Calculated properties

At the OFR2 level, MnCo2In (Fm-3m, No. 225) shows a cell volume V of 205.1 Å³ and a number of atoms in the cell of 16.
At the r2SCAN meta-GGA level, Sc3GaN4 (Pmn21, No. 31) shows a cell volume V (32 atoms) of 368.3 Å³.